Computed values

## Na3CaB5O10 [P-1]
r2SCAN results
elastic tensor component C24: 12.7 GPa
elastic tensor component C25: 3.3 GPa
elastic tensor component C26: -2.3 GPa
elastic tensor component C34: 12.0 GPa
elastic tensor component C35: 19.8 GPa
elastic tensor component C36: 0.7 GPa